First-principles data

trigonal Ni2GeRe2TeO14 [P-31c, No. 163] | r²SCAN+U+rVV10 | total spin moment: 0.00 μB per formula unit
rock-salt ThC [Fm-3m] | r²SCAN | magnetic moment per formula unit: 0.00 μB
rhombohedral Hf2Ta5W6 [R-3m, No. 166] | r²SCAN | net magnetic moment: 0.00 μB per formula unit
monoclinic CrAu8Zn2 [C2/m, No. 12] | r²SCAN | magnetic moment: 4.08 μB per formula unit
orthorhombic Cs2MgSe2 [Ibam, No. 72] | HSEsol | magnetic moment per formula unit: 0.00 μB
Hg3(BO3)2 [R-3c] | r²SCAN+rVV10 | net moment per formula unit: 0.00 μB
orthorhombic Mo2Co5Rh [Amm2, No. 38] | r²SCAN (remark: other calculations of this phase find no net moment) | net moment: 3.31 μB/formula unit
orthorhombic CaLaYO4 [Pnma, No. 62] | r²SCAN | total magnetic moment per formula unit: 0.00 μB
monoclinic AsHBr2 [P21/c, No. 14] | r²SCAN+D4 | net moment: 0.00 μB/formula unit
cubic MnFeNiGa [F-43m, No. 216] | TM | net magnetic moment: 4.01 μB per formula unit
orthorhombic Ni5IrIn3Sn3 [Pmm2, No. 25] | r²SCAN | net moment per formula unit: 0.00 μB
orthorhombic Fe2VSi2 [Pbcm, No. 57] | GGA-PBE (remark: another spin order may be lower) | total magnetic moment per formula unit: 2.7 μB
monoclinic Ba4PaRu3O12 [Cm, No. 8] | r²SCAN | magnetic moment: 0.00 μB/formula unit
cubic LiMg2Pt [Fm-3m, No. 225] | r²SCAN | total magnetic moment per formula unit: 0.00 μB
triclinic BaRh2F12 [P-1, No. 2] | r²SCAN+D3(BJ) (remark: other calculations of this phase find no net moment) | net moment per formula unit: 4.00 μB
tetragonal RbCuCrN2 [P-4m2, No. 115] | r²SCAN (remark: another spin order may be lower) | total spin moment: 2.0 μB/formula unit
monoclinic CH2O2F2·HF [P21, No. 4] | r²SCAN+rVV10 | total magnetic moment per formula unit: 0.00 μ_B
rhombohedral Tl2CaXeSe2 [R-3m, No. 166] | r²SCAN+rVV10 | total magnetic moment: 0.00 μB/formula unit
PaOTe [P4/nmm] | r²SCAN+rVV10 | total magnetic moment per formula unit: 1.0 μB
scheelite-type LiBiF4 | r²SCAN | total magnetic moment per formula unit: 0.00 μB
monoclinic K2Sr2NpO6 [C2/m, No. 12] | r²SCAN | net magnetic moment: 1.00 μB per formula unit
tetragonal MnNi2Al3 [P4/mmm, No. 123] | HSE (remark: doubtful: the cell isn't fully relaxed) | total spin moment: 0.08 μB/formula unit
tetragonal In4PbBi2Te [P4mm, No. 99] | r²SCAN+rVV10 | net magnetic moment: 0.00 μB/formula unit
cubic CePt2 [Fd-3m, No. 227] | r²SCAN | total spin moment: 1.01 μB per formula unit